Calculated properties

Task: estimate the r2SCAN with HSE06 band edges result for a F substitutional on S (F_S) in triclinic Ag₂CdZn₃Ga₂S₈ [No. 1] (at (0.85, 0.82, 0.74), Wyckoff 1a).
Answer: ZPL for capture of a valence-band hole (initial charge state -1) 1.73 eV, Franck–Condon shift for hole capture at charge -1 0.51 eV, mean energy of the phonons coupled to hole capture by a centre of charge -1 27 meV, lower-bound estimate of the Huang–Rhys parameter S for hole trapping in charge state -1 18.6, classical activation energy for non-radiative capture of a hole by the defect with charge -1 0.74 eV and free-to-bound emission peak (radiative hole capture, initial q = -1) 1.23 eV

Task: estimate the r2SCAN with HSE06 band edges result for Al on Sn's site in HfSnO4 [Cmmm].
Answer: E_ZPL (electron capture, initial charge 0) 3.15 eV, relaxation energy for electron capture in charge state 0 1.27 eV, average vibrational quantum for electron capture by a centre of charge 0 54 meV, lower bound on the Huang–Rhys factor S for electron capture in charge state 0 23.8, classical energy barrier to non-radiative electron capture by the defect in charge state 0 0.69 eV and emission peak energy for radiative electron capture in charge state 0 1.87 eV

Q: What does r2SCAN+rVV10 with HSE06 band edges give for a F substitutional on O (F_O) in tetragonal K₄Ru₂OCl₁₀ (tetrapotassium decachloro-μ-oxodiruthenate) [No. 139]?
A: The ZPL for capture of a valence-band hole (initial charge state 0) is 1.18 eV, the Franck–Condon shift for hole capture at charge 0 is 0.21 eV, the mean energy of the phonons coupled to hole capture by a centre of charge 0 is 31 meV, the lower-bound estimate of the Huang–Rhys parameter S for hole trapping in charge state 0 is 6.7, the classical activation energy for non-radiative capture of a hole by the defect with charge 0 is 1.16 eV and the free-to-bound emission peak (radiative hole capture, initial q = 0) is 0.98 eV.

Q: What does DD-RSH-CAM give for a Na substitutional on Ga (Na_Ga) in monoclinic gallia (Wyckoff 4i, at 0.34 0 0.19 in direct coordinates)?
A: The E_ZPL (electron capture, initial charge -1) is 2.86 eV, the relaxation energy for electron capture in charge state -1 is 1.46 eV, the average vibrational quantum for electron capture by a centre of charge -1 is 53 meV, the lower bound on the Huang–Rhys factor S for electron capture in charge state -1 is 27.7, the classical energy barrier to non-radiative electron capture by the defect in charge state -1 is 0.34 eV and the emission peak energy for radiative electron capture in charge state -1 is 1.40 eV.

Task: estimate the r2SCAN with HSE06 band edges result for an O vacancy (V_O) in tetragonal GaO (gallium(II) oxide) [No. 92].
Answer: E_ZPL (electron capture, initial charge +2) 3.20 eV, relaxation energy for electron capture in charge state +2 1.44 eV, average vibrational quantum for electron capture by a centre of charge +2 28 meV, lower bound on the Huang–Rhys factor S for electron capture in charge state +2 51.2, classical energy barrier to non-radiative electron capture by the defect in charge state +2 0.54 eV and emission peak energy for radiative electron capture in charge state +2 1.76 eV

Q: What does r2SCAN with HSE06 band edges give for an Al substitutional on Ge (Al_Ge) in stillwellite-type LBGO [No. 144]?
A: The E_ZPL (electron capture, initial charge 0) is 4.90 eV, the relaxation energy for electron capture in charge state 0 is 1.41 eV, the average vibrational quantum for electron capture by a centre of charge 0 is 54 meV, the lower bound on the Huang–Rhys factor S for electron capture in charge state 0 is 26.2, the classical energy barrier to non-radiative electron capture by the defect in charge state 0 is 2.15 eV and the emission peak energy for radiative electron capture in charge state 0 is 3.48 eV.

Task: estimate the r2SCAN with HSE06 band edges result for C on O's site in AgIn(SO4)2 [C2/m] (site 4i at 0.25 0 0.44).
Answer: E_ZPL (electron capture, initial charge +1) 2.79 eV, relaxation energy for electron capture in charge state +1 1.13 eV, average vibrational quantum for electron capture by a centre of charge +1 86 meV, classical energy barrier to non-radiative electron capture by the defect in charge state +1 0.61 eV, emission peak energy for radiative electron capture in charge state +1 1.66 eV and 300 K emission peak width (FWHM) for capture of a CBM electron by the +1 charge state 0.76 eV

Task: estimate the r2SCAN with HSE06 band edges result for an O vacancy (V_O) in γ-lithium metaborate (remark: further charges may be stable).
Answer: E_ZPL (electron capture, initial charge +2) 4.84 eV, relaxation energy for electron capture in charge state +2 1.96 eV, average vibrational quantum for electron capture by a centre of charge +2 92 meV, lower bound on the Huang–Rhys factor S for electron capture in charge state +2 21.3, classical energy barrier to non-radiative electron capture by the defect in charge state +2 1.06 eV and emission peak energy for radiative electron capture in charge state +2 2.88 eV

Q: What does r2SCAN with HSE06 band edges give for Zn on In's site in Mg2InPN4 [Pmn21] (remark: further charges may be stable)?
A: The E_ZPL (electron capture, initial charge 0) is 2.45 eV, the relaxation energy for electron capture in charge state 0 is 0.53 eV, the average vibrational quantum for electron capture by a centre of charge 0 is 76 meV, the lower bound on the Huang–Rhys factor S for electron capture in charge state 0 is 6.9, the classical energy barrier to non-radiative electron capture by the defect in charge state 0 is 1.73 eV and the emission peak energy for radiative electron capture in charge state 0 is 1.92 eV.

Q: What does r2SCAN+rVV10 with HSE06 band edges give for a N substitutional on O (N_O) in monoclinic C₁₂H₁₀MgO₅S [No. 15] (8f site, fractional coordinates 0.02, 0.24, 0.97)?
A: The E_ZPL (electron capture, initial charge 0) is 2.56 eV, the relaxation energy for electron capture in charge state 0 is 0.77 eV, the average vibrational quantum for electron capture by a centre of charge 0 is 113 meV, the emission peak energy for radiative electron capture in charge state 0 is 1.79 eV and the 300 K emission peak width (FWHM) for capture of a CBM electron by the 0 charge state is 0.70 eV.

Task: estimate the r2SCAN with HSE06 band edges result for a Sr vacancy (V_Sr) in orthorhombic SrZrO₃ (strontium zirconium oxide) [No. 62] (remark: further charges may be stable).
Answer: E_ZPL (electron capture, initial charge +2) 4.25 eV and relaxation energy for electron capture in charge state +2 3.29 eV

Task: estimate the r2SCAN with HSE06 band edges result for a H substitutional on C (H_C) in monoclinic B₄C (tetraboron carbide) [No. 8] (at (0.57, 0, 0.92), Wyckoff 2a).
Answer: E_ZPL (electron capture, initial charge 0) 2.68 eV, relaxation energy for electron capture in charge state 0 0.54 eV, average vibrational quantum for electron capture by a centre of charge 0 86 meV, lower bound on the Huang–Rhys factor S for electron capture in charge state 0 6.3, classical energy barrier to non-radiative electron capture by the defect in charge state 0 2.11 eV and emission peak energy for radiative electron capture in charge state 0 2.14 eV